{"compound": "Ag2Al4Sr3", "space_group": "No. 12", "method": "r2SCAN meta-GGA", "interband ε2 (0.5 eV)": 62, "interband ε2 (0.75 eV)": 46, "interband ε2 (1 eV)": 30, "interband ε2 (1.25 eV)": 25, "interband ε2 (1.5 eV)": 21, "interband ε2 (2 eV)": 12}
{"compound": "B2InMgO6", "space_group": "No. 148", "method": "r2SCAN meta-GGA", "interband ε2 (3 eV)": 0.68, "interband ε2 (5 eV)": 0.33}
{"compound": "Au4Pd3Zn", "space_group": "No. 12", "method": "r2SCAN meta-GGA", "interband ε2 (0.5 eV)": 91, "interband ε2 (0.75 eV)": 60, "interband ε2 (1 eV)": 38, "interband ε2 (1.25 eV)": 28, "interband ε2 (1.5 eV)": 23, "interband ε2 (2 eV)": 16}
{"compound": "LaMg6Y2", "space_group": "No. 191", "method": "r2SCAN meta-GGA", "interband ε2 (0.5 eV)": 67, "interband ε2 (0.75 eV)": 57, "interband ε2 (1 eV)": 45, "interband ε2 (1.25 eV)": 28, "interband ε2 (1.5 eV)": 21, "interband ε2 (2 eV)": 16}
{"compound": "Sc4Rh3Pd", "space_group": "R-3m", "method": "r2SCAN meta-GGA", "interband ε2 (0.5 eV)": 81, "interband ε2 (0.75 eV)": 31, "interband ε2 (1 eV)": 19, "interband ε2 (1.25 eV)": 15, "interband ε2 (1.5 eV)": 14, "interband ε2 (2 eV)": 10}
{"compound": "V3CoNi2", "space_group": "P4/mmm", "method": "r2SCAN meta-GGA", "interband ε2 (0.5 eV)": 64, "interband ε2 (0.75 eV)": 51, "interband ε2 (1 eV)": 50, "interband ε2 (1.25 eV)": 43, "interband ε2 (1.5 eV)": 37, "interband ε2 (2 eV)": 29}
{"compound": "LaRhTe", "space_group": "No. 194", "method": "r2SCAN meta-GGA", "interband ε2 (0.5 eV)": 1.9, "interband ε2 (0.75 eV)": 3.5, "interband ε2 (1 eV)": 27, "interband ε2 (1.25 eV)": 19, "interband ε2 (1.5 eV)": 12, "interband ε2 (2 eV)": 15}
{"compound": "SeTe2Y", "space_group": "No. 63", "method": "r2SCAN+rVV10", "interband ε2 (3 eV)": 4.0, "interband ε2 (5 eV)": 9.5}
{"compound": "PtAgZn4", "space_group": "C2/m", "method": "r2SCAN meta-GGA", "interband ε2 (3 eV)": 11, "interband ε2 (5 eV)": 6.4}
{"compound": "TiW7", "space_group": "R-3m", "method": "r2SCAN meta-GGA", "interband ε2 (3 eV)": 19, "interband ε2 (5 eV)": 20}
{"compound": "Ag2Au6Mg", "space_group": "No. 12", "method": "r2SCAN meta-GGA", "interband ε2 (0.5 eV)": 47, "interband ε2 (0.75 eV)": 37, "interband ε2 (1 eV)": 20, "interband ε2 (1.25 eV)": 12, "interband ε2 (1.5 eV)": 9.4, "interband ε2 (2 eV)": 4.3}
{"compound": "SrCaPtZn", "space_group": "Amm2", "method": "r2SCAN meta-GGA", "interband ε2 (0.5 eV)": 51, "interband ε2 (0.75 eV)": 36, "interband ε2 (1 eV)": 24, "interband ε2 (1.25 eV)": 20, "interband ε2 (1.5 eV)": 14, "interband ε2 (2 eV)": 13}